First-principles data

LiAuNb (space group Cmme), at 9 GPa by PBEsol+DMFT → electronic specific-heat coefficient γ 4.134 mJ/(mol K²)
InCuLa2 (space group Fm-3m) by r²SCAN → energy above the convex hull 109 meV per atom, atomization energy per atom 3.86 eV per atom, Fermi-level density of states 0.88 per eV per atom, bare Sommerfeld coefficient 8.32 mJ/(mol K²), calculated density 6.67 g/cc
NiPtSi4 (space group R-3m) by PBEsol → lowest zone-center optical phonon frequency (negative if imaginary) 75.35 1/cm, coefficient of linear expansion at 300 K averaged over the three principal axes 8.391 ×10⁻⁶ K⁻¹, Grüneisen constant γ at 300 K 1.594, Cp(300 K) 134.64 J/(mol K), absolute entropy at 298.15 K 157.44 J/(mol K)
Ag2PbCdF8 (space group I-4m2) by r²SCAN → energy above the convex hull 58 meV per atom, atomization energy per atom 3.27 eV per atom, Fermi-level density of states 0.19 per eV per atom, bare Sommerfeld coefficient 5.5 mJ/(mol K²), calculated density 6.89 g/cc, ΔHf (incl. SOC) -1.852 eV per atom
In4Ba (space group C2/m) by r²SCAN → energy above the convex hull 39 meV per atom, atomization energy per atom 2.80 eV per atom, Fermi-level density of states 0.29 per eV per atom, bare Sommerfeld coefficient 3.45 mJ/(mol K²), calculated density 6.64 g/cc
Bi2FeY6 (space group P-62m) by PBEsol+DMFT → electronic specific-heat coefficient γ 26.991 mJ/(mol K²)
SnCo2Hf2 (space group P4/mbm) by r²SCAN → energy above the convex hull 33 meV per atom, atomization energy per atom 5.46 eV per atom, Fermi-level density of states 0.24 per eV per atom, bare Sommerfeld coefficient 2.80 mJ/(mol K²), calculated density 11.65 g/cc, ΔHf (incl. SOC) -0.377 eV per atom
SrPt5P2 (space group Immm) by r²SCAN → energy above the convex hull 101 meV per atom, atomization energy per atom 5.32 eV per atom, Fermi-level density of states 0.60 per eV per atom, bare Sommerfeld coefficient 11.36 mJ/(mol K²), calculated density 13.7 g/cc, ΔHf (incl. SOC) -0.665 eV per atom